Formula; Space group; Theory; Remark; Result
V9Ag3O16; P-4m2; PBE+U; another spin order may be lower; total spin moment per formula unit 15.99 μB
SrMgCdP2; C2/m; GGA-PBEsol; -; magnetic moment 0.00 μB/formula unit
CsNaNi2F6; Amm2; r2SCAN+rVV10; -; magnetic moment 0.00 μB per formula unit
Ti2CoIr2CuIn2; P-4m2; r²SCAN; -; total spin moment 0.00 μB per formula unit